According to DFT-r2SCAN, MgAgAs in Pnma, No. 62 has a total magnetic moment of 0.00 μB per formula unit.
At the r²SCAN+rVV10 level, Mn$_2$TlAsTe in Cmcm, No. 63 shows a total magnetic moment of 0.00 μB per formula unit.
At the DFT-r2SCAN level, Ni$_2$BeB$_3$ in Cmcm, No. 63 shows a total magnetic moment of 0.00 μB per formula unit.
According to DFT-HSE06, Fe$_2$Ni in P$\bar{3}$m1, No. 164 has a total magnetic moment of 7.32 μB per formula unit.